crystal  space group  case  functional  remark  result  lab value
Zr2TaNb5O12  P1  -  SevenNet-0 (machine-learned potential)  -  transverse speed of sound in a polycrystal 2.739 km/s; elastic Debye temperature 375.8 K  -
ordered Hf0.5Zr0.5O2  Pc  Ga_Hf-Y_Zr associate, ordered arrangement of the alloy atoms  DFT-HSE06  the host may rearrange around Ga_Hf–Y_Zr(+2); the host may rearrange around Ga_Hf–Y_Zr(+1)  transition level above valence band (+2/+1) 0.40 eV; transition level below conduction band (+2/+1) 5.19 eV  -
InRhO3  Pnma  (100) surface, 8.1 Å film  HISS  -  surface electron affinity 4.1 eV  -
post-spinel Mn3O4  -  -  r²SCAN+U  -  energy above hull 42 meV/atom; density 5.32 g/cm³  Mn3O4 (hausmannite, I41/amd): density 4.7 g/cm³
Mn2In3  P4/m  -  DFT-PBEsol  not the ground state  transverse speed of sound in a polycrystal 1.974 km/s; elastic Debye temperature 251.1 K  -
Cs3HSe2O8  C2/c  -  DFT-HSE06  -  theoretical least direct gap 6.09 eV; theoretical band gap with spin-orbit coupling 6.09 eV  -
La2MnCoSi6  Amm2  -  DFT-r2SCAN  -  density 5.445 g/cm³; mean distance to the nearest neighbour 2.432 Å; lattice constant a 5.928 Å; lattice constant b 5.911 Å; lattice constant c 9.751 Å; mean distance from Mn to its 5 nearest neighbours 2.297 Å  -
amorphous ZrSiO4  -  O vacancy, mean over sites, Fermi level at the valence band's top, against O2 molecules  DFT-HSE06  this method failed its lab check; a learned potential made the glass; the carrier often lies away from the defect  formation energy (charge -2) 15.33 eV  -